DFT results

With DFT-PBEsol, we obtain for Ti2GeSiO8 in I-4, no. 82 (at the lattice parameters of Hf2GeSiO8) (remark: doubtful) a hole effective mass mh* harmonically averaged over directions of 1.707 m₀. With DFT (r2SCAN), we obtain for ScFe2CP in Cmcm a C44 of 78.3 GPa, a C55 of 113 GPa and a C66 of 72.3 GPa. With HSE06+SOC, we obtain for zirconium disulphide in R-3m, no. 166 a thermoelectric power of the undoped crystal parallel to the a axis at 900 K of -551 μV/K and a Sc (undoped, 900 K) of 753 μV/K. Calculations on BiCdO2I in P21/m with r2SCAN+rVV10 yield an effective hole mass 12° away from the [10−1] direction of 1.3 m₀, a b-axis hole effective mass of 1.3 m₀ and an effective hole mass 5° away from the [101] direction of 3.2 m₀. With DFT (r2SCAN), we obtain for Mn3Ge5 in P-4n2 a mean atoms-in-molecules (AIM) charge on Mn of 0.46 e and a mean atoms-in-molecules (AIM) charge on Ge of -0.28 e. With DFT (r2SCAN), we obtain for La3FeIn in P4mm, no. 99 a ΔHf of -0.18 eV atom⁻¹. Calculations on Cs2SrNiF6 in Fm-3m, no. 225 with hybrid DFT (HSE06) yield a calculated E_gap of 6.63 eV. With DFT (r2SCAN), we obtain for YCu4ZnGa2 in R-3m, no. 166 a product of resistivity and electron mean free path along the least favourable axis of 14.4 ×10⁻¹⁶ Ω m². Calculations on Rb2CaZn3F12 in R-3m, no. 166 with DFT (r2SCAN) yield a shortest Zn–F distance of 1.91 Å, a shortest Ca–F distance of 2.29 Å and a shortest Rb–F distance of 2.91 Å. With DFT (r2SCAN), we obtain for Ba3InAlSi2 in Imm2, no. 44 a volume per atom of 32.8 Å^3/atom. With DFT (r2SCAN), we obtain for Nb3B2 in P4/mbm, no. 127 a sum of the 0 K compliance matrix elements S11 and S12 of 1.87 1/TPa, an elastic compliance S13 at 0 K of -0.53 1/TPa and an elastic compliance S33 at 0 K of 2.55 1/TPa. With DFT (r2SCAN), we obtain for EuAcMg2 in P4/mmm a N_5d(EF) of Eu in states/(eV·Eu atom) of 0.72, a N_4f(EF) of Eu in states/(eV·Eu atom) of 0.22, a N_6d(EF) of Ac in states/(eV·Ac atom) of 1.23 and a N_5f(EF) of Ac in states/(eV·Ac atom) of 0.16. With DFT (r2SCAN), we obtain for Mg2SeS in P3m1, no. 156 a K0 of 54 GPa. Calculations on Cu6AlGa in P-6m2, no. 187 with PET-MAD-S 1.6 (machine-learned potential) yield a lowest Γ-point phonon frequency excluding acoustic modes (imaginary reported as negative) of 122.6 cm⁻¹. Calculations on Hf2NbCu in P4/mmm with DFT (r2SCAN) yield a size of the Nb NMR quadrupolar coupling CQ of 64.0 MHz, a highest nuclear quadrupole resonance frequency of niobium of 10.7 MHz, a zz component of the Cu electric-field-gradient tensor in its principal axis system of -2.94 ×10²¹ V/m², a ηQ(Cu) of 0.00, a size of the Cu NMR quadrupolar coupling CQ of 15.6 MHz and a highest nuclear quadrupole resonance frequency of copper of 7.81 MHz. Calculations on Ti3CrCo4GeSi3 in Pm, no. 6 with DFT (r2SCAN) yield a ΔHf of -0.61 eV atom⁻¹.